{"compound": "β-(InxGa1−x)2O3 (x = 0.125)/β-AlGaO3 heterojunction grown on β-Ga2O3(−201)", "method": "a dielectric-dependent hybrid + SOC", "remark": "this method failed a lab check: barrier for holes", "valence band step from the second layer to the first layer [eV]": 0.298}
{"compound": "Ti-Ta-Ir-Pt compound TiTaIrPt", "space_group": "I-4m2", "method": "r2SCAN", "slope of ln(magnetic moment) vs. ln(volume)": 15.2, "bulk modulus (K) [GPa]": 249}
{"compound": "Y8P3NTe4", "space_group": "R-3m", "method": "r2SCAN", "bare conduction-electron plasma energy Ep [eV]": 3.00, "minimum unscreened plasma energy over polarizations [eV]": 1.79, "lowest plasmon frequency [eV]": 16.09, "solar absorptance αs (opaque) [%]": 64, "daylight transmittance of a 10 nm film [%]": 50, "hyperbolic bandwidth [eV]": 0.00}
{"compound": "sodium oxide (110) (Fm-3m)/aluminum phosphide (110) (F-43m), fit 2", "method": "r2SCAN+rVV10", "interface separation energy [J/m2]": 2.13, "minimum interfacial distance [Å]": 1.82, "interfacial dipole energy [eV]": -4.12}
{"compound": "PdPt2Te6", "space_group": "P-31m", "method": "r2SCAN+rVV10", "Fermi-level density of states g(EF) in the presence of SOC [per eV per atom]": 0.41}
{"compound": "Pb2CdSnSe4", "space_group": "R3m", "method": "HSE06", "lowest optical phonon frequency at Γ (imaginary shown as negative) [cm^-1]": 29.77}
{"compound": "osmium (0001) on anatase-structured titanium dioxide (001)", "method": "r2SCAN+rVV10", "remark": "this method failed a lab check: a work of adhesion's change between two substrates", "work of interfacial separation per unit area [J/m2]": 1.29, "W_adh (upper limit 2 × metal surface energy) [J/m2]": 1.29, "equilibrium contact angle [degrees]": 130}
{"compound": "MoSiN4", "space_group": "R3m", "system": "temperature: 300, grain: 20", "method": "HSE06", "phonon thermal conductivity along c at 300 K from Boltzmann transport calculations with the HSE06 hybrid functional [W/(m K)]": 110.37}